When Rb2SnP2 in Ibam is calculated with r²SCAN+rVV10, the electric field gradient Vzz at P is -8.19 ×10²¹ V/m² and the quadrupole asymmetry parameter for phosphorus is 0.69.

When PdSnSe4 in C2/m is calculated with r²SCAN+rVV10, the electric field gradient Vzz at Sn is -3.11 ×10²¹ V/m² and the quadrupole asymmetry parameter for tin is 0.51.

When LiAg3Mn2O6 in C2/m is calculated with r²SCAN+U, the electric field gradient Vzz at Li is 0.01 ×10²¹ V/m², the quadrupole asymmetry parameter for lithium is 0.05, the size of the Li NMR quadrupolar coupling CQ is 0.0098 MHz, the highest nuclear quadrupole resonance frequency of lithium is 0.0049 MHz, the electric field gradient Vzz at Mn is 1.91 ×10²¹ V/m² and the quadrupole asymmetry parameter for manganese is 0.06.

When KNa2Hg4 in I4/mmm is calculated with r²SCAN, the electric field gradient Vzz at K is 0.21 ×10²¹ V/m², the quadrupole asymmetry parameter for potassium is 0.00, the size of the K NMR quadrupolar coupling CQ is 0.309 MHz, the highest nuclear quadrupole resonance frequency of potassium is 0.154 MHz, the electric field gradient Vzz at Na is 0.40 ×10²¹ V/m² and the quadrupole asymmetry parameter for sodium is 0.00.

We ran r²SCAN on K2Ge(OH)6 in R-3 and found that its electric field gradient Vzz at K is -0.58 ×10²¹ V/m², its quadrupole asymmetry parameter for potassium is 0.00, its size of the K NMR quadrupolar coupling CQ is 0.849 MHz, its highest nuclear quadrupole resonance frequency of potassium is 0.425 MHz, its electric field gradient Vzz at Ge is -1.24 ×10²¹ V/m² and its quadrupole asymmetry parameter for germanium is 0.00.

When SrPtZnAl in R3m is calculated with r²SCAN, the electric field gradient Vzz at Sr is -9.17 ×10²¹ V/m², the quadrupole asymmetry parameter for strontium is 0.00, the size of the Sr NMR quadrupolar coupling CQ is 67.7 MHz, the highest nuclear quadrupole resonance frequency of strontium is 11.3 MHz, the electric field gradient Vzz at Zn is 9.46 ×10²¹ V/m² and the quadrupole asymmetry parameter for zinc is 0.00.

When Pt5GaSi in P4/mmm is calculated with r²SCAN, the electric field gradient Vzz at Ga is 0.28 ×10²¹ V/m², the quadrupole asymmetry parameter for gallium is 0.00, the size of the Ga NMR quadrupolar coupling CQ is 1.16 MHz, the highest nuclear quadrupole resonance frequency of gallium is 0.581 MHz and the quadrupole asymmetry parameter for silicon is 0.00.

We ran r²SCAN+rVV10 on V(CN2)F in Cmcm and found that its electric field gradient Vzz at N is -1.97 ×10²¹ V/m², its quadrupole asymmetry parameter for nitrogen is 0.69, its size of the N NMR quadrupolar coupling CQ is 0.975 MHz, its highest nuclear quadrupole resonance frequency of nitrogen is 0.898 MHz, its electric field gradient Vzz at F is -4.90 ×10²¹ V/m² and its quadrupole asymmetry parameter for fluorine is 0.38.

We ran r²SCAN on FrIn(SO4)2 in C2/m and found that its electric field gradient Vzz at Fr is -17.3 ×10²¹ V/m², its quadrupole asymmetry parameter for francium is 0.64, its electric field gradient Vzz at In is -1.30 ×10²¹ V/m², its quadrupole asymmetry parameter for indium is 0.88, its size of the In NMR quadrupolar coupling CQ is 24.3 MHz and its highest nuclear quadrupole resonance frequency of indium is 3.78 MHz.

When Tl2AgSrCl5 in Cmc2_1 is calculated with r²SCAN+rVV10, the electric field gradient Vzz at Ag is 7.85 ×10²¹ V/m², the quadrupole asymmetry parameter for silver is 0.34, the electric field gradient Vzz at Sr is -2.18 ×10²¹ V/m², the quadrupole asymmetry parameter for strontium is 0.86, the size of the Sr NMR quadrupolar coupling CQ is 16.1 MHz and the highest nuclear quadrupole resonance frequency of strontium is 2.51 MHz.

When C16H12Cl2HgN4O2 in P-1 is calculated with r²SCAN+rVV10, the electric field gradient Vzz at O is -13.0 ×10²¹ V/m², the quadrupole asymmetry parameter for oxygen is 0.60, the size of the O NMR quadrupolar coupling CQ is 8.07 MHz, the highest nuclear quadrupole resonance frequency of oxygen is 2.28 MHz, the electric field gradient Vzz at Cl is 18.9 ×10²¹ V/m² and the quadrupole asymmetry parameter for chlorine is 0.27.

When LiEu2Ge3 in Pnnm is calculated with r²SCAN, the electric field gradient Vzz at Li is 0.01 ×10²¹ V/m².

We ran r²SCAN on TiMoAs4 in Cm and found that its electric field gradient Vzz at Ti is -2.33 ×10²¹ V/m², its quadrupole asymmetry parameter for titanium is 0.01, its size of the Ti NMR quadrupolar coupling CQ is 13.9 MHz, its highest nuclear quadrupole resonance frequency of titanium is 2.98 MHz, its electric field gradient Vzz at Mo is -6.42 ×10²¹ V/m² and its quadrupole asymmetry parameter for molybdenum is 0.90.

We ran r²SCAN+U+rVV10 on CsTl2CuCl5 in I422 and found that its electric field gradient Vzz at Tl is -8.58 ×10²¹ V/m², its quadrupole asymmetry parameter for thallium is 0.35, its electric field gradient Vzz at Cu is -17.9 ×10²¹ V/m², its quadrupole asymmetry parameter for copper is 0.13, its size of the Cu NMR quadrupolar coupling CQ is 95.0 MHz and its highest nuclear quadrupole resonance frequency of copper is 47.7 MHz.

We ran r²SCAN on La3Al3Ge2 in Cmcm and found that its electric field gradient Vzz at Ge is 5.63 ×10²¹ V/m², its quadrupole asymmetry parameter for germanium is 0.83, its size of the Ge NMR quadrupolar coupling CQ is 26.7 MHz and its highest nuclear quadrupole resonance frequency of germanium is 4.19 MHz.

When TiVAl6 in P4/mmm is calculated with r²SCAN, the electric field gradient Vzz at Ti is -2.01 ×10²¹ V/m², the quadrupole asymmetry parameter for titanium is 0.00, the size of the Ti NMR quadrupolar coupling CQ is 12.0 MHz, the highest nuclear quadrupole resonance frequency of titanium is 2.57 MHz, the electric field gradient Vzz at V is -4.31 ×10²¹ V/m² and the quadrupole asymmetry parameter for vanadium is 0.00.

We ran r²SCAN on NaSr3RhO6 in R-3c and found that its electric field gradient Vzz at Na is -1.61 ×10²¹ V/m², its quadrupole asymmetry parameter for sodium is 0.16, its size of the Na NMR quadrupolar coupling CQ is 4.05 MHz, its highest nuclear quadrupole resonance frequency of sodium is 2.03 MHz, its electric field gradient Vzz at Sr is -6.71 ×10²¹ V/m² and its quadrupole asymmetry parameter for strontium is 0.39.

When YAg6Al6 in Immm is calculated with r²SCAN, the electric field gradient Vzz at Y is -2.55 ×10²¹ V/m² and the quadrupole asymmetry parameter for yttrium is 0.63.

When K3HF2 in Immm is calculated with r²SCAN, the electric field gradient Vzz at H is 0.021 ×10²¹ V/m², the quadrupole asymmetry parameter for hydrogen is 0.90, the size of the H NMR quadrupolar coupling CQ is 0.0015 MHz, the highest nuclear quadrupole resonance frequency of hydrogen is 0.0014 MHz, the electric field gradient Vzz at F is -0.114 ×10²¹ V/m² and the quadrupole asymmetry parameter for fluorine is 0.98.

When Cs2SeBr4 in I4/mmm is calculated with r²SCAN+rVV10, the electric field gradient Vzz at Cs is -3.49 ×10²¹ V/m², the quadrupole asymmetry parameter for cesium is 0.00, the size of the Cs NMR quadrupolar coupling CQ is 0.289 MHz, the highest nuclear quadrupole resonance frequency of cesium is 0.062 MHz, the electric field gradient Vzz at Se is -100 ×10²¹ V/m² and the quadrupole asymmetry parameter for selenium is 0.00.

When Zr4Fe3Rh in Pmmm is calculated with r²SCAN, the electric field gradient Vzz at Rh is 3.70 ×10²¹ V/m² and the quadrupole asymmetry parameter for rhodium is 0.27.

We ran r²SCAN on La4PtAl in P21/m and found that its electric field gradient Vzz at Al is 0.64 ×10²¹ V/m², its quadrupole asymmetry parameter for aluminum is 0.62, its size of the Al NMR quadrupolar coupling CQ is 2.28 MHz and its highest nuclear quadrupole resonance frequency of aluminum is 0.643 MHz.

We ran r²SCAN+U+rVV10 on Rb2CuMnCl5 in Cmc2_1 and found that its electric field gradient Vzz at Cu is 7.46 ×10²¹ V/m², its quadrupole asymmetry parameter for copper is 0.28, its size of the Cu NMR quadrupolar coupling CQ is 39.7 MHz, its highest nuclear quadrupole resonance frequency of copper is 20.1 MHz, its electric field gradient Vzz at Mn is -2.73 ×10²¹ V/m² and its quadrupole asymmetry parameter for manganese is 0.86.

We ran r²SCAN on InSbO4 (indium antimonate) in I4_1md and found that its electric field gradient Vzz at In is 11.5 ×10²¹ V/m², its quadrupole asymmetry parameter for indium is 0.53, its size of the In NMR quadrupolar coupling CQ is 215 MHz, its highest nuclear quadrupole resonance frequency of indium is 35.1 MHz, its electric field gradient Vzz at Sb is 13.1 ×10²¹ V/m² and its quadrupole asymmetry parameter for antimony is 0.19.